First-principles data

BaSrMgWO₆ [F-43m]
functional: r²SCAN
elastic constant (C11): 239 GPa
elastic constant (C12): 91.0 GPa
elastic constant (C44): 97.5 GPa

KAlF₄ [P2₁/m]
functional: r²SCAN
elastic constant (C44): 41.2 GPa
elastic constant (C55): 12.4 GPa
elastic constant (C66): 42.4 GPa
elastic constant (C15): 4.9 GPa
elastic constant (C25): 9.6 GPa
elastic constant (C35): -16.7 GPa